Computed values

MS-PBEl gives HfPd₆In [P4/mmm] a density of states within about 0.4 eV of the Fermi level of 0.478 states/eV per atom. r²SCAN gives NaGaGe₂O₆ pyroxene a mean phonon frequency (Na) of 187 cm-1, a mean phonon frequency (Ga) of 223 cm-1, a mean phonon frequency (Ge) of 305 cm-1 and a mean phonon frequency (O) of 480 cm-1.